Computed values

GdFeO3-type SRO(010)/tetragonal Ga2AsP(001) [zincblende (100)] interface
functional: r²SCAN+rVV10
remark: this method failed a lab check: work of separation
ideal work of separation (W_sep): 2.14 J m-2

I4/mmm Mn2Au(103) on I-42d ZnSnSb2(100)
functional: r²SCAN+rVV10
remark: this method failed a lab check: work of separation
ideal work of separation (W_sep): 1.58 J m-2

tetragonal molybdenum disilicide (001)/mullite-type Bi2Al4O9(100) interface
functional: r²SCAN+rVV10
remark: this method failed a lab check: work of separation
ideal work of separation (W_sep): 0.24 J m-2

pyrite-type palladium diantimonide (111)/β-Ta2N(0001) interface
functional: r²SCAN+rVV10
ideal work of separation (W_sep): 3.28 J m-2
shortest interatomic distance across the interface: 2.54 angstrom